First-principles data

Formula  Space group  System  Theory  Remark  ΔH_f (E_F = E_VBM + E_g/2) [eV]
Sr2Bi2O2S3  C2/m, no. 12  Sr on the Bi site (SrBi), Δμ at the growth limit of lowest defect ΔH_f  r2SCAN with HSE06 band edges  -  0.77
chalcopyrite CdSiAs2  I-42d, no. 122  O replacing As (OAs), Δμ at the growth limit of lowest defect ΔH_f  r2SCAN with HSE06 band edges  -  2.28
Ba3SnTeS4  Cmcm, no. 63  vacant Te site (VTe), Δμ at the growth limit of lowest defect ΔH_f  r2SCAN+rVV10 with HSE06 band edges  further charges may be stable  0.90
Mg2Cd2TeSe3  C2, no. 5  Ho replacing Cd (HoCd), Δμ at the growth limit of lowest defect ΔH_f  r2SCAN+rVV10 with HSE06 band edges  -  0.80
Rb2CdCl4  I4/mmm  interstitial Cd, in the growth that favours it most  r2SCAN+rVV10 with HSE06 band edges  further charges may be stable  -0.36
CuNbS3  Pnma, no. 62  vacant S site (VS), Wyckoff position 4c at (0.42, 0.25, 0.67), growth conditions giving the defect its lowest formation energy  r2SCAN with HSE06 band edges  further charges may be stable  1.12
CaIn2F8  C2/m, no. 12  Nd replacing Ca (NdCa), Δμ at the growth limit of lowest defect ΔH_f  r2SCAN with HSE06 band edges  -  -1.21
GaAlP2  P-4m2, no. 115  Ni replacing Ga (NiGa), Δμ at the growth limit of lowest defect ΔH_f  r2SCAN with HSE06 band edges  -  1.60
2H-MoSe2  -  Se on the Mo site (SeMo), Δμ at the growth limit of lowest defect ΔH_f  r2SCAN+rVV10 with HSE06 band edges  further charges may be stable; The perfect crystal gains by a distortion that a defect or a carrier set off in another calculation, so it is probably unstable at 0 K, and these numbers are for the undistorted form  2.99
ZnWN2  P63/mmc, no. 194  W on the Zn site (WZn), chemical potentials set by the host's decomposition products  r2SCAN with HSE06 band edges  further charges may be stable  3.09
SrCa2BiN  P4/mmm  Li on Sr's site, in the growth that favours it most  r2SCAN+rVV10 with HSE06 band edges  -  0.81
Sr3Al2P4  C2/c, no. 15  Mg replacing Al (MgAl), Δμ at the growth limit of lowest defect ΔH_f  r2SCAN with HSE06 band edges  further charges may be stable  0.24
2H-YCuO2  -  Dy replacing Y (DyY), Δμ at the growth limit of lowest defect ΔH_f  r2SCAN with HSE06 band edges  further charges may be stable  0.09
Ca5(BO3)3F  Cm, no. 8  H interstitial defect (H_i), Δμ at the growth limit of lowest defect ΔH_f  r2SCAN with HSE06 band edges  -  1.54
TiSn2O4  P42/mbc  Sn on Ti's site, in the growth that favours it most  r2SCAN with HSE06 band edges  further charges may be stable  0.35
Y2Mo3O12  Pba2, no. 32  H interstitial defect (H_i), Δμ at the growth limit of lowest defect ΔH_f  r2SCAN with HSE06 band edges  -  0.11
ZnGaAsS  R3m, no. 160  H interstitial defect (H_i), Δμ at the growth limit of lowest defect ΔH_f  r2SCAN with HSE06 band edges  -  2.04
Mg3TeO6  R-3  Sb on Te's site, site 3a at 0 0 0, in the growth that favours it most  r2SCAN with HSE06 band edges  further charges may be stable  0.59
NdEr3S6  P21/m, no. 11  Nd on the Er site (NdEr), 2e (0.68, 0.25, 0.0), under optimal growth conditions for forming this defect  r2SCAN with HSE06 band edges  -  -0.02
Zn4(P2S6)3  C2/m, no. 12  Br replacing S (BrS), Wyckoff 8j, (x, y, z) = (0.08, 0.35, 0.34), defect E_f minimized over growth conditions  r2SCAN+rVV10 with HSE06 band edges  -  1.60
beta-ZrNBr  -  vacant N site (VN), Δμ at the growth limit of lowest defect ΔH_f  r2SCAN+rVV10 with HSE06 band edges  further charges may be stable  -0.41
Sr6Y2Al4O15  C2, no. 5  vacant Sr site (VSr), Wyckoff position 4c at (0.16, 0.56, 0.97), growth conditions giving the defect its lowest formation energy  r2SCAN with HSE06 band edges  further charges may be stable  0.34
CaMg2N2  P-3m1, no. 164  vacant Mg site (VMg), Δμ at the growth limit of lowest defect ΔH_f  r2SCAN with HSE06 band edges  -  1.76
CsTbZnSe3  Cmcm, no. 63  F replacing Se (FSe), 8f site at (0, 0.38, 0.56), most favorable growth conditions for the defect  r2SCAN+rVV10 with HSE06 band edges  -  1.16